When KTl2TaO4 in Cm is calculated with PBEsol, the bulk modulus is 22 GPa.